Computed values

| Crystal | Symmetry | Case | Functional | Remark | Result |
|---|---|---|---|---|---|
| ScAlN2 | Amm2 | - | hybrid DFT (HSE06) | - | density ρ 4.185 g/cm³; average nearest-neighbor distance 2.043 angstrom; unit-cell edge length a 4.326 angstrom; b lattice parameter 4.330 angstrom; c-axis lattice parameter 12.70 angstrom; mean Al-site bond distance (CN = 6) 2.127 angstrom |
| CsGdP4O12 | P21/c | - | DFT (r2SCAN) | - | rms vibrational amplitude of P in the a direction at 298 K 0.077 angstrom; RMS atomic displacement (P, b axis, 298 K) 0.075 angstrom; root-mean-square displacement of phosphorus along the c axis at 298 K 0.074 angstrom; rms vibrational amplitude of O in the a direction at 298 K 0.101 angstrom; RMS atomic displacement (O, b axis, 298 K) 0.102 angstrom; root-mean-square displacement of oxygen along the c axis at 298 K 0.101 angstrom |
| Fe(SeO4)F | C2/c | at 300 K | r2SCAN+U | - | ω at 50% κ_ph accumulation (100 nm grains) 81 1/cm; ω at 90% κ_ph accumulation (100 nm grains) 312 1/cm |
| Mn2O5P | P-1 | - | r2SCAN+U | - | largest sphere-integrated spin magnetic moment 4.09 μB |
| Ba2S5W | I4mm | - | r2SCAN + SOC | - | spin splitting of the valence band 0.00 meV; spin-splitting energy ΔE (CB) 3 meV; spin-splitting parameter α of the conduction band 0.16 eV Å |
| Ba2CaBiO6 | R-3 | neutral Ba vacancy, 30-atom cell | hybrid DFT (HSE06) | - | near-Fermi-level density of states (DOS, window half-width ≈ 0.4 eV) 0.750 states/eV per atom |
| MgMn2NP | Cmcm | - | WC | doubtful: it includes the strain energy of another functional's geometry | E_f -0.65 eV atom⁻¹ |
| YbAuCd | Pnma | - | DFT (r2SCAN) | - | shear modulus μ 25.5 GPa; elastic modulus 68.3 GPa; Poisson ratio 0.34; density ρ 11.7 g/cm³; hydrostatic bulk modulus 70.2 GPa; universal anisotropy index A^U 0.96 |
| GaGeN3Zn | C2221 | - | DFT (r2SCAN) | - | V/N 11.4 Å³ per atom |
| Ag3Pt2 | P42/m | - | hybrid DFT (HSE06) | - | calculated E_g 0.00 eV |
| cadmium metaphosphate | C2/c | - | DFT (r2SCAN) | - | hydrostatic bulk modulus 48.9 GPa |
| Rh3Te4 | C2/m | - | DFT (r2SCAN) | - | width of the hyperbolic frequency range 0.00 eV; mean interband ε″ (800–2500 nm) 29 |
| Sr4TeSe3 | P2/c | at 600 K | r2SCAN+rVV10 | - | lattice thermal conductivity along the a axis 3.1 W/(m·K); b-axis lattice thermal conductivity 2.9 W/(m·K); κ_L,c 3.1 W/(m·K) |
| FeScSi2 | Pbam | - | DFT (r2SCAN) | - | Sc 3d partial density of states at the Fermi level per eV per Sc atom 0.52; Fe 3d partial density of states at the Fermi level per eV per Fe atom 0.78; Si 3p partial density of states at the Fermi level per eV per Si atom 0.18 |
| ScRu2GaC | Cmcm | - | DFT (r2SCAN) | - | DOS(E_F) 0.42 per eV per atom |
| Ge4RhSnY4 | C2/m | - | DFT (r2SCAN) | - | ρλ figure of merit along the worst transport axis 54.9 ×10⁻¹⁶ Ω m² |